MgSnF6 (Fm-3m) was studied in r2SCAN shifted to the HSE06 gap, where its refractive index extrapolated to infinite wavelength equals 1.36, its ε_inf equals 1.85, its n at 589 nm equals 1.37, its Abbe number equals 96, its E_onset (direct absorption, α = 1/μm) equals 8.26 eV and its theoretical excess of the optical onset over the energy gap equals 0.68 eV. Within r2SCAN shifted to the HSE06 gap with spin–orbit coupling, monoclinic K3Y2BiO6 (C2/m) is found to have a refractive index extrapolated to infinite wavelength of 2.00, an ε_inf of 3.99, a n at 589 nm of 2.07, a birefringence in the long-wavelength limit of 0.122, a birefringence at 589 nm of 0.131 and an Abbe number of 19. Within r2SCAN shifted to the HSE06 gap, cubic CoSbS (P213) is found to have a refractive index extrapolated to infinite wavelength of 4.14, an ε_inf of 17.2, a n at 589 nm of 5.66, an E_onset (direct absorption, α = 1/μm) of 1.59 eV, a theoretical excess of the optical onset over the energy gap of 0.18 eV and an E_onset (direct absorption, α = 10/μm) of 1.87 eV. monoclinic Cu2NiSnO4 (P2/m) was studied in r2SCAN+U shifted to the HSE06 gap, where its refractive index extrapolated to infinite wavelength equals 2.20, its ε_inf equals 4.82, its n at 589 nm equals 2.30, its birefringence in the long-wavelength limit equals 0.207, its birefringence at 589 nm equals 0.270 and its E_onset (direct absorption, α = 1/μm) equals 3.19 eV. Within r2SCAN shifted to the HSE06 gap with spin–orbit coupling, monoclinic BiS2 (P21) is found to have a refractive index extrapolated to infinite wavelength of 3.67, an ε_inf of 13.4, a n at 589 nm of 4.40, a birefringence in the long-wavelength limit of 0.237, a birefringence at 589 nm of 0.486 and an E_onset (direct absorption, α = 1/μm) of 1.17 eV. Within r2SCAN shifted to the HSE06 gap, Na2ZrSi4O11 (C2/c) is found to have a refractive index extrapolated to infinite wavelength of 1.60, an ε_inf of 2.55, a n at 589 nm of 1.61, a birefringence in the long-wavelength limit of 0.019, a birefringence at 589 nm of 0.021 and an Abbe number of 59. Experiment gives it a refractive index of 1.623 (monoclinic, at 589 nm) and a size of the birefringence of 0.02 (vlasovite). Within r2SCAN+rVV10 shifted to the HSE06 gap, triclinic BiAs2S4 (P1) is found to have a refractive index extrapolated to infinite wavelength of 3.11, an ε_inf of 9.69, a n at 589 nm of 3.85, a birefringence in the long-wavelength limit of 0.329, a birefringence at 589 nm of 0.617 and an E_onset (direct absorption, α = 1/μm) of 1.99 eV. spinel Zr3N4 was studied in r2SCAN shifted to the HSE06 gap, where its refractive index extrapolated to infinite wavelength equals 2.84, its ε_inf equals 8.05, its n at 589 nm equals 3.28, its E_onset (direct absorption, α = 1/μm) equals 2.12 eV, its theoretical excess of the optical onset over the energy gap equals 0.53 eV and its E_onset (direct absorption, α = 10/μm) equals 2.34 eV. In experiments on Zr3N4 (phase not stated), the refractive index is 3.2. Within r2SCAN shifted to the HSE06 gap, cubic Mg2Hg2SF6 (Fd-3m) is found to have a refractive index extrapolated to infinite wavelength of 1.80, an ε_inf of 3.24, a n at 589 nm of 1.83, an Abbe number of 33, an E_onset (direct absorption, α = 1/μm) of 5.15 eV and a theoretical excess of the optical onset over the energy gap of 0.84 eV. Within r2SCAN+rVV10 shifted to the HSE06 gap, triclinic C18H14BrNO2S (P-1) is found to have a refractive index extrapolated to infinite wavelength of 1.86, an ε_inf of 3.45, a n at 589 nm of 1.93, a birefringence in the long-wavelength limit of 0.440, a birefringence at 589 nm of 0.524 and an Abbe number of 16. Tl2UF6 (Immm) was studied in r2SCAN+U shifted to the HSE06 gap, where its refractive index extrapolated to infinite wavelength equals 1.70, its ε_inf equals 2.88, its n at 589 nm equals 1.72, its birefringence in the long-wavelength limit equals 0.015, its birefringence at 589 nm equals 0.015 and its Abbe number equals 43. Within r2SCAN shifted to the HSE06 gap with spin–orbit coupling, monoclinic Li2Pb3Se4 (C2/m) is found to have a refractive index extrapolated to infinite wavelength of 3.61, an ε_inf of 13.0, a n at 589 nm of 4.33, a birefringence in the long-wavelength limit of 0.156, a birefringence at 589 nm of 0.604 and an E_onset (direct absorption, α = 1/μm) of 1.23 eV. monoclinic C13H10I2N2O (C2/c) was studied in r2SCAN+rVV10 shifted to the HSE06 gap, where its refractive index extrapolated to infinite wavelength equals 1.91, its ε_inf equals 3.66, its n at 589 nm equals 1.98, its birefringence in the long-wavelength limit equals 0.419, its birefringence at 589 nm equals 0.486 and its Abbe number equals 18. monoclinic BaCd(SO4)2 (C2/m) was studied in r2SCAN shifted to the HSE06 gap, where its refractive index extrapolated to infinite wavelength equals 1.62, its ε_inf equals 2.61, its n at 589 nm equals 1.63, its birefringence in the long-wavelength limit equals 0.037, its birefringence at 589 nm equals 0.039 and its Abbe number equals 73. Within r2SCAN+U shifted to the HSE06 gap, orthorhombic NiVO4 (Imma) is found to have a refractive index extrapolated to infinite wavelength of 2.66, an ε_inf of 7.10, a n at 589 nm of 2.99, a birefringence in the long-wavelength limit of 0.657, a birefringence at 589 nm of 0.901 and an E_onset (direct absorption, α = 1/μm) of 2.40 eV. rhombohedral Cs3Tb3PuS8 (R-3m) was studied in r2SCAN+rVV10 shifted to the HSE06 gap, where its refractive index extrapolated to infinite wavelength equals 2.15, its ε_inf equals 4.63, its n at 589 nm equals 2.36, its birefringence in the long-wavelength limit equals 0.163, its birefringence at 589 nm equals 0.348 and its E_onset (direct absorption, α = 1/μm) equals 2.14 eV.